formula & space group & functional & wavelength (dip in reflectance) [nm] & reflectance (dip in reflectance) [%] \\
\hline
Ti2Mo & C2/m & DFT (r2SCAN) & 550 & 52 \\